According to DFT (PBEsol), Li2 Se2 Si1 Te1 in Cmc2₁, orthorhombic has a cell volume of 591.3 Å³ and a number of atoms in the cell of 24. According to MACE-MPA-0 (machine-learned potential), palladium nickel silicide (PdNiSi₂) in P2₁/m, monoclinic has a conventional cell volume of 107.1 Å³, a number of atoms in the cell of 8 and a volume per atom of 13.39 Å³. According to DFT (r2SCAN), rhenium manganese indium carbide (Re₃Mn₃In₂C₂) in Pmmm, orthorhombic (remark: not the ground state; doubtful) has a unit cell volume of 137.8 Å³ and a number of atoms in the cell of 10. At the DFT (r2SCAN) level, Ru4RhNi in P3m1 shows a volume of the unit cell (Z = 1) of 78.72 Å³. At the DFT (r2SCAN) level, As10 Cu4 Ga15 Li1 S10 in P-4, tetragonal shows a unit cell volume of 831.2 Å³, a number of atoms in the cell of 40 and a volume per atom of 20.78 Å³. According to DFT (PBEsol), MoCo₃ intermetallic in P4/mmm, tetragonal has a unit-cell volume (8 atoms) of 92.32 Å³. According to rev-vdW-DF2, Cl1 Cr1 S1 in Pmmn, orthorhombic has a volume of the conventional unit cell (6 atoms) of 118.6 Å³. According to DFT (r2SCAN), WPd8 in I4/mmm has a unit-cell volume of 267.5 Å³ and a number of atoms in the cell of 18. According to DFT (r2SCAN), CdTl4P4Se in R3m has a cell volume V (hexagonal axes, 30 atoms) of 836.8 Å³ and a volume per atom of 27.89 Å³. According to DFT (PBEsol), Ca8 N4 P1 in F-43m, cubic has a unit cell volume of 1144 Å³ and a number of formula units Z of 4. According to DFT (r2SCAN), Ca₄Pt₂Pd intermetallic in R-3m, rhombohedral has a cell volume (hexagonal axes) of 503.9 Å³ and a number of formula units Z of 3. At the GFN1-xTB (tight binding) level, Al3 As1 In1 P3 in P3m1, trigonal shows a unit cell volume of 181.3 Å³, a number of formula units Z of 1 and a volume per atom of 22.66 Å³. At the DFT (r2SCAN) level, indium aluminum gallium arsenide (In₈AlGaAs₁₀) in Cm, monoclinic shows a unit cell volume of 1090 Å³ and a number of atoms in the cell of 40. According to DFT (PBEsol), Pt₂PdGa intermetallic in Fmmm, orthorhombic has a volume of the conventional unit cell of 467.8 Å³ and a number of atoms in the cell of 32. According to BEEF-vdW, MnPd3 in R-3m has a cell volume V (hexagonal axes) of 186.9 Å³, a number of formula units Z of 3 and a volume per atom of 15.58 Å³. At the DFT (r2SCAN) level, CaTl₂Pb intermetallic in P4mm, tetragonal shows a conventional cell volume of 343.7 Å³, a number of formula units Z of 3 and a volume per atom of 28.64 Å³.